First-principles data

| Formula | Space group | Method | Result |
|---|---|---|---|
| Sc3Rh2PdGa3 | P-62m | r2SCAN | Ga quadrupolar coupling magnitude 16.7 MHz; position of the highest-frequency peak in the gallium NQR spectrum 8.51 MHz |
| Ti₂BaP₂O | P4/mmm | r2SCAN | Ti quadrupolar coupling magnitude 42.0 MHz; position of the highest-frequency peak in the titanium NQR spectrum 9.00 MHz; Vzz at the P nucleus -1.01 ×10²¹ V/m²; ηQ(P) 0.00; Vzz at the O nucleus -0.28 ×10²¹ V/m²; ηQ(O) 0.33 |
| CuCaKH₄ | P2₁/m | r2SCAN | Ca quadrupolar coupling magnitude 1.22 MHz; position of the highest-frequency peak in the calcium NQR spectrum 0.262 MHz; Vzz at the Cu nucleus -2.29 ×10²¹ V/m²; ηQ(Cu) 0.68; Cu quadrupolar coupling magnitude 12.2 MHz; position of the highest-frequency peak in the copper NQR spectrum 6.55 MHz |
| Ru₂SrSb₂ | I4/mmm | r2SCAN | Ru quadrupolar coupling magnitude 2.54 MHz; position of the highest-frequency peak in the ruthenium NQR spectrum 0.761 MHz; Vzz at the Sb nucleus 14.9 ×10²¹ V/m²; ηQ(Sb) 0.00; Sb quadrupolar coupling magnitude 196 MHz; position of the highest-frequency peak in the antimony NQR spectrum 58.7 MHz |
| LiGeN | P63mc | r²SCAN+rVV10 | Ge quadrupolar coupling magnitude 77.6 MHz; position of the highest-frequency peak in the germanium NQR spectrum 12.9 MHz; Vzz at the N nucleus -2.24 ×10²¹ V/m²; ηQ(N) 0.00; N quadrupolar coupling magnitude 1.11 MHz; position of the highest-frequency peak in the nitrogen NQR spectrum 0.832 MHz |
| NaMnSe₂O₈ | C2/m | r2SCAN | Mn quadrupolar coupling magnitude 47.4 MHz; position of the highest-frequency peak in the manganese NQR spectrum 14.2 MHz; Vzz at the Se nucleus -6.39 ×10²¹ V/m²; ηQ(Se) 0.98 |
| HfGaSbO₆ | P4₂nm | r2SCAN | Hf quadrupolar coupling magnitude 1474 MHz; position of the highest-frequency peak in the hafnium NQR spectrum 311 MHz; Vzz at the Sb nucleus -4.08 ×10²¹ V/m²; ηQ(Sb) 0.24; Sb quadrupolar coupling magnitude 53.6 MHz; position of the highest-frequency peak in the antimony NQR spectrum 15.9 MHz |
| K2ZrI4Cl2 | C2/m | r²SCAN+rVV10 | Zr quadrupolar coupling magnitude 39.0 MHz; position of the highest-frequency peak in the zirconium NQR spectrum 11.7 MHz; Vzz at the I nucleus 17.9 ×10²¹ V/m²; ηQ(I) 0.47; I quadrupolar coupling magnitude 297 MHz; position of the highest-frequency peak in the iodine NQR spectrum 85.7 MHz |